crystal & theory & remark & lattice thermal conductivity κ$_L$ at 300 K [W/m·K] \\
\hline
amorphous Fe63B14Co13W10 & DFT (r2SCAN) & a learned potential made the glass; this method failed its lab check & 0.75 \\
a-FeWB (atomic ratio Fe:W:B = 77:8:15) & DFT (r2SCAN) & a learned potential made the glass; this method failed its lab check & 0.78 \\
amorphous Fe45Co35B15Zr5 & DFT (r2SCAN) & a learned potential made the glass; this method failed its lab check & 0.85 \\